When the (001) surface plane of monoclinic CsTiTe2 (C2/c) (film 5.9 angstroms in thickness) is calculated with PBEsol+DMFT, the largest lasting moment of a d shell in the paramagnet is 1.088 μB and the largest instantaneous moment of a d shell is 1.650 μB.
When tetragonal Sr2FeO2F2 (I4/mmm) is calculated with PBEsol+DMFT, the largest lasting moment of a d shell in the paramagnet is 3.796 μB and the largest instantaneous moment of a d shell is 3.827 μB.
We ran PBEsol+DMFT on orthorhombic TiCuAl4 (Cmmm) and found that its largest lasting moment of a d shell in the paramagnet is 0.230 μB, its largest instantaneous moment of a d shell is 1.675 μB and its mass enhancement of the quasiparticles is 1.114.
When the (110) surface plane of tetragonal Co4CuGa5 (P4/mmm) (film 4.0 angstroms in thickness) is calculated with PBEsol+DMFT, the largest lasting moment of a d shell in the paramagnet is 0.982 μB, the largest instantaneous moment of a d shell is 1.598 μB and the mass enhancement of the quasiparticles is 3.243.
We ran PBEsol+DMFT on orthorhombic Rh4Pd (Immm) and found that its largest lasting moment of a d shell in the paramagnet is 0.179 μB, its largest instantaneous moment of a d shell is 1.329 μB and its mass enhancement of the quasiparticles is 1.248.
When monoclinic Ca2Co2CSi (C2/m) is calculated with PBEsol+DMFT, the largest lasting moment of a d shell in the paramagnet is 0.056 μB, the largest instantaneous moment of a d shell is 1.365 μB and the mass enhancement of the quasiparticles is 1.204.
When orthorhombic V2Ir5Mn (Amm2) is calculated with PBEsol+DMFT, the largest lasting moment of a d shell in the paramagnet is 2.080 μB and the largest instantaneous moment of a d shell is 2.777 μB.
When trigonal VWMoSe6 (P3m1) is calculated with PBEsol+DMFT, the largest lasting moment of a d shell in the paramagnet is 0.585 μB, the largest instantaneous moment of a d shell is 1.865 μB and the mass enhancement of the quasiparticles is 1.570.
We ran PBEsol+DMFT on a neutral Fe-site vacancy (V_Fe) (next to 3 Fe and 7 Ga) in monoclinic ZrFe5Ga7 (Cm) (cell size N_atoms = 26) and found that its largest lasting moment of a d shell in the paramagnet is 1.779 μB and its largest instantaneous moment of a d shell is 2.318 μB.
When LiRhS2 (R-3m) is calculated with PBEsol+DMFT, the largest lasting moment of a d shell in the paramagnet is 0.016 μB and the largest instantaneous moment of a d shell is 1.155 μB.
When cubic CrAg3Te4 (P-43m) is calculated with PBEsol+DMFT, the largest lasting moment of a d shell in the paramagnet is 1.939 μB, the largest instantaneous moment of a d shell is 2.712 μB and the mass enhancement of the quasiparticles is 2.979.
We ran PBEsol+DMFT on orthorhombic MnAlSn (Pnma) (biaxially strained by +0.8% in the (001) plane) and found that its largest lasting moment of a d shell in the paramagnet is 0.664 μB and its largest instantaneous moment of a d shell is 2.017 μB.